crystal, space group, method, N(E_F) with SOC [per eV per atom]
Ac4CoCl5, "Immm, #71", r²SCAN+rVV10, 0.27
HoIrSi3, "I4mm, #107", r²SCAN, 0.23
Mg2Au6Sn, C2/m, r²SCAN, 0.26
YTi2Pt2In3, "Amm2, #38", r²SCAN, 0.39